Simulation summary

formula; symmetry; method; result
orthorhombic Ag2ClF2; Fddd; r2SCAN shifted to the HSE06 gap; "calculated onset–gap separation (E_onset − E_gap) 0.06 eV; photon energy hν at the 10 per micron onset of direct absorption 1.09 eV; ideal solar conversion efficiency of a 0.5 micron thick PV cell without phonon-assisted absorption 28.4 %"
tetragonal Ga2AsSe4; P4/nnc; r2SCAN+rVV10 shifted to the HSE06 gap; "calculated onset–gap separation (E_onset − E_gap) 0.17 eV; photon energy hν at the 10 per micron onset of direct absorption 2.59 eV; direct absorption coefficient at 589 nm 0.00 per μm; ideal solar conversion efficiency of a 0.5 micron thick PV cell without phonon-assisted absorption 14.6 %"
monoclinic SrV4O10; Cm; r2SCAN+U shifted to the HSE06 gap; "calculated onset–gap separation (E_onset − E_gap) 0.17 eV; photon energy hν at the 10 per micron onset of direct absorption 1.87 eV; ideal solar conversion efficiency of a 0.5 micron thick PV cell without phonon-assisted absorption 25.3 %"
rhombohedral Rb3Y3HfSe8; R-3m; r2SCAN+rVV10 shifted to the HSE06 gap; "calculated onset–gap separation (E_onset − E_gap) 0.41 eV; photon energy hν at the 10 per micron onset of direct absorption 3.34 eV; direct absorption coefficient at 589 nm 0.00 per μm; ideal solar conversion efficiency of a 0.5 micron thick PV cell without phonon-assisted absorption 7.8 %"